Sc3S4 [R3m, no. 160]
functional: r2SCAN, for the best-conducting or the mean polarisation
photon energy at which the interband ε_2 reaches 1 for the best-conducting or the mean polarization: 0.67 eV